DFT results

Crystal, Symmetry, Functional, Absorption of a small sphere in water (400 to 700 nm) [μm²/μm³], Absorption of a small sphere in water (700 to 1350 nm) [μm²/μm³]
PaNiRh2, P4/mmm, DFT (r2SCAN), 6.6, 4.8
MgPd2Sn2, "Pmmn, #59", DFT (r2SCAN), 22, 4.9